First-principles data

r2SCAN run on ZnTi₂O₂(PO₄)₂ (space group Fdd2, orthorhombic) finished: r2SCAN gap without the coupling = 3.47 eV
r2SCAN run on Pb₂SnS₃ (lead tin sulfide) (space group Imm2, orthorhombic) finished: r2SCAN gap without the coupling = 0.21 eV
r2SCAN run on MgHgTe₂ (magnesium mercury telluride) (space group C2/c, monoclinic) finished: r2SCAN gap without the coupling = 1.57 eV
r2SCAN run on MgNbRuIn (space group F-43m) finished: r2SCAN gap without the coupling = 0.72 eV
r2SCAN run on HfZr₂S₆ (hafnium zirconium sulfide) (space group C2/m, monoclinic) finished: r2SCAN gap without the coupling = 1.21 eV
r2SCAN run on RbMgCl₃ (rubidium magnesium chloride) (space group P6₃/mmc, hexagonal) finished: r2SCAN gap without the coupling = 5.89 eV
r2SCAN run on C₁₁H₇Br₂N₅O₆ (space group P1̄, triclinic) finished: r2SCAN gap without the coupling = 1.49 eV
r2SCAN run on LuAgS₂ (lutetium silver sulfide) (space group I4₁/amd, tetragonal) finished: r2SCAN gap without the coupling = 1.18 eV
r2SCAN run on C6H14Cl2N2O2Zn (space group P-1) finished: r2SCAN gap without the coupling = 4.70 eV
r2SCAN run on KAgCeCl₆ (potassium silver cerium chloride) (space group P3̄1c, trigonal) finished: r2SCAN gap without the coupling = 0.78 eV
r2SCAN run on RbK₂AgO (rubidium potassium silver oxide) (space group P4/mmm, tetragonal) finished: r2SCAN gap without the coupling = 0.45 eV
r2SCAN run on InAl₃Sb₄ (indium aluminum antimonide) (space group P4̄3m, cubic) finished: r2SCAN gap without the coupling = 1.21 eV
r2SCAN run on Sn2TeS3 (space group C2/m) finished: r2SCAN gap without the coupling = 0.69 eV
r2SCAN run on C₁₅H₁₀BF₂N₃O₂ (space group P1̄, triclinic) finished: r2SCAN gap without the coupling = 1.63 eV
r2SCAN run on C₁₂H₁₆Cl₄N₂Pd (space group C2/m, monoclinic) finished: r2SCAN gap without the coupling = 2.14 eV
r2SCAN run on C₁₂H₁₇N₄O₆P (space group Pmn2₁, orthorhombic) finished: r2SCAN gap without the coupling = 2.96 eV
r2SCAN run on Cs₂RbTaTe₄ (cesium rubidium tantalum telluride) (space group I4̄2m, tetragonal) finished: r2SCAN gap without the coupling = 1.70 eV
r2SCAN run on Na₂MgScF₇ (sodium magnesium scandium fluoride) (space group Imma, orthorhombic) finished: r2SCAN gap without the coupling = 7.09 eV
r2SCAN run on Fr2NaAcBr6 (space group Fm-3m) finished: r2SCAN gap without the coupling = 4.84 eV